r²SCAN+rVV10 predicts that Sr3SnBi4 intermetallic [Pmn21] has an E above hull of 103 meV per atom, an atomisation energy per atom of 3.12 eV/atom, a total DOS at the Fermi energy of 0.53 per eV per atom, a γ_bare of 9.92 mJ/(mol K²), a crystal density of 7.56 g/cc and an energy of formation including the spin-orbit interaction of -0.700 eV/atom. r²SCAN predicts that Sr2P3 [Pnna] has an E above hull of 132 meV per atom, an atomisation energy per atom of 3.71 eV/atom, a total DOS at the Fermi energy of 0.30 per eV per atom, a γ_bare of 3.50 mJ/(mol K²) and a crystal density of 3.62 g/cc. r²SCAN predicts that Ta7Fe6 intermetallic [R-3m] has an E above hull of 0.0 meV per atom, an atomisation energy per atom of 6.53 eV/atom, a total DOS at the Fermi energy of 0.72 per eV per atom, a γ_bare of 22.1 mJ/(mol K²), a crystal density of 13.8 g/cc and an energy of formation including the spin-orbit interaction of -0.096 eV/atom. r²SCAN predicts that As2 Cr1 O2 Y2 Zn1 [P-4m2] has an E above hull of 43 meV per atom, an atomisation energy per atom of 5.09 eV/atom, a total DOS at the Fermi energy of 0.17 per eV per atom, a γ_bare of 3.28 mJ/(mol K²) and a crystal density of 5.75 g/cc. r²SCAN predicts that Sc2RhIr intermetallic [Fm-3m] has an E above hull of 0.0 meV per atom, an atomisation energy per atom of 6.27 eV/atom, a total DOS at the Fermi energy of 0.27 per eV per atom, a γ_bare of 2.52 mJ/(mol K²), a crystal density of 9.66 g/cc and an energy of formation including the spin-orbit interaction of -1.101 eV/atom. r²SCAN gives ScZrIrPd [F-43m] an E above hull of 34 meV per atom, an atomisation energy per atom of 6.15 eV/atom, a total DOS at the Fermi energy of 0.60 per eV per atom, a γ_bare of 5.64 mJ/(mol K²), a crystal density of 10.19 g/cc and an energy of formation including the spin-orbit interaction of -0.912 eV/atom. r²SCAN predicts that MnNi6As (manganese nickel arsenide) [P4/mmm] has an E above hull of 32 meV per atom, an atomisation energy per atom of 4.42 eV/atom, a total DOS at the Fermi energy of 0.55 per eV per atom, a γ_bare of 10.40 mJ/(mol K²) and a crystal density of 8.92 g/cc. r²SCAN predicts that Ca5Hg3 intermetallic [I4/mcm] has an E above hull of 8 meV per atom, an atomisation energy per atom of 1.96 eV/atom, a total DOS at the Fermi energy of 0.80 per eV per atom, a γ_bare of 15.04 mJ/(mol K²), a crystal density of 5.43 g/cc and an energy of formation including the spin-orbit interaction of -0.539 eV/atom. In the lab, Ca5Hg3 (I4/mcm) shows a formation enthalpy of -360 kJ/mol, or -0.467 eV/atom (298 K, Knudsen effusion mass spectrometry).